Q: What does PBEsol give for RhNiCu in P4mm, no. 99?
A: The conventional cell volume (Z = 2) is 71.40 Å³.

Q: What does PBE+D3 give for GaAl2PAs2 in Cm, no. 8?
A: The unit cell volume (Z = 2) is 268.1 Å³.

Task: estimate the MACE-MPA-0 (machine-learned potential) result for Li2TaNbO6 in R3, no. 146.
Answer: unit-cell volume (hexagonal axes, 30 atoms) 329.3 Å³ and volume per atom 10.98 Å³

Q: What does r²SCAN give for Mn2ScZrS6 in R3, no. 146?
A: The volume of the unit cell (hexagonal axes) is 604.5 Å³, the number of atoms in the cell is 30 and the volume per atom is 20.15 Å³.

Q: What does PBEsol give for CsRb3Cl4 in Pm-3m, no. 221?
A: The cell volume V is 294.4 Å³ and the number of formula units Z is 1.

Task: estimate the MACE-MPA-0 (machine-learned potential) result for NbRuIr in P6_3/mmc, no. 194.
Answer: volume of the unit cell 92.99 Å³ and number of formula units Z 2

Task: estimate the LDA result for La4P3Te in Pm-3m, no. 221.
Answer: volume of the conventional unit cell 221.5 Å³ and number of atoms in the cell 8

Task: estimate the PET-OMAD-S (machine-learned potential) result for CoNiV4Se8 in P-1, no. 2.
Answer: conventional cell volume (14 atoms) 226.4 Å³ and volume per atom 16.17 Å³